| compound | space group | theory | E_above_hull [meV atom⁻¹] | atomisation energy per atom [eV atom⁻¹] | crystallographic density D_x [g/cm^3] |
|---|---|---|---|---|---|
| Ca(BC4N4)2·3H2O | P-1 | r2SCAN+rVV10 | 431 | 5.25 | 1.42 |